Calculated properties

SrGeS2 (Pm) by r²SCAN => max. longitudinal piezo coefficient e 0.52 C m⁻², piezoelectric coefficient d33 maximized over crystal orientation 8.4 pC/N, highest piezoelectric d constant for shear deformation 15.2 pC/N, absolute value of the hydrostatic piezoelectric modulus dh 4.5 pC/N, effective g33 along the optimum direction 76.7 mV m/N, largest squared electromechanical coupling coefficient for thickness vibration 1.8 %
CO2 (Pa-3) by LDA => bulk modulus B0 19 GPa; vs measured: bulk modulus 6.1 GPa (I)
amorphous La2Si2O7, electrons trapped by the film itself, arithmetic mean over sites by r²SCAN (remark: the same calculation in HSE06 failed its lab check; a learned potential made the glass) => trap level Et − Ev (1-/0) 4.26 eV, trap level Et − Ev (2-/1-) 4.36 eV, trap level Et − Ev (2-/0) 4.31 eV
Tb2Ni2Al (Immm) by r²SCAN => nearest-neighbour Ni–Ni distance 2.52 Å, dNN(Ni–Al) 2.53 Å, dNN(Tb–Ni) 2.86 Å
monoclinic BaIrO3 (C2/m) by r²SCAN => mean atoms-in-molecules (AIM) charge on Ba 1.63 e, mean atoms-in-molecules (AIM) charge on Ir 1.64 e, mean atoms-in-molecules (AIM) charge on O -1.09 e
BaAu2O4 (I4_1/a) by HISS+SOC => calculated direct gap Eg,dir 3.970 eV
F-43m GaAs(110) on P-4m2 InGaP2(112) [zincblende (110)], fit 2 by r²SCAN+rVV10 => interface separation work (W_sep) 1.79 J m-2, min. cross-interface atomic distance 2.36 Å, interface dipole 0.01 eV
AgAu3Sn2Ti2Te8 (C2) by GGA-PBEsol => E_mix (ref. Ag2SnTiTe4 and Au2SnTiTe4, both Fmm2) 0.732 meV atom⁻¹